Calculated properties

DFT-HSE06 gives K2AuBi (Cmcm) a theoretical least direct gap of 1.58 eV and a theoretical band gap with spin-orbit coupling of 1.32 eV.
DFT-HSE06 gives triclinic HgZn2PuO6 (mercury zinc plutonium oxide) (No. 1) a theoretical least direct gap of 2.53 eV.
DFT-HSE06 predicts that triclinic C16H14Cl2N2O2 (No. 2) has a theoretical least direct gap of 2.73 eV and a theoretical band gap with spin-orbit coupling of 2.64 eV.
DFT-HSE06 predicts that monoclinic Li2CuHgF6 (lithium copper mercury fluoride) (No. 14) has a theoretical least direct gap of 4.09 eV and a theoretical band gap with spin-orbit coupling of 4.08 eV.
DFT-HSE06 predicts that InGaSb2 (I-42d) has a theoretical least direct gap of 0.58 eV. In the lab, Ga0.5In0.5Sb (alloy, F-43m) shows a band gap of 0.43 eV.
DFT-HSE06 gives triclinic C11H12FIN4O3 (No. 1) a theoretical least direct gap of 4.02 eV, a theoretical band gap with spin-orbit coupling of 3.84 eV and a theoretical least direct gap with spin-orbit coupling of 4.01 eV.
DFT-HSE06 gives monoclinic BaGaF5 (barium gallium fluoride) (No. 4) a theoretical least direct gap of 8.39 eV and a theoretical band gap with spin-orbit coupling of 8.39 eV.
DFT-HSE06 gives Ca2LaRuO6 (Pc) a theoretical least direct gap of 2.84 eV and a theoretical band gap with spin-orbit coupling of 2.66 eV.
DFT-HSE06 gives tetragonal Cs2KMn2Br7 (cesium potassium manganese bromide) (No. 139) a theoretical least direct gap of 4.67 eV.
DFT-HSE06 gives orthorhombic Ta2NbMoTe8 (tantalum niobium molybdenum telluride) (No. 44) a theoretical least direct gap of 0.32 eV.
DFT-HSE06 gives monoclinic Au1 Br2 H1 Rb4 (No. 10) a theoretical least direct gap of 3.46 eV, a theoretical band gap with spin-orbit coupling of 3.36 eV and a theoretical least direct gap with spin-orbit coupling of 3.36 eV.
DFT-HSE06 predicts that tetragonal ordered Sr0.8Ca0.2O (No. 87) has a theoretical least direct gap of 4.97 eV.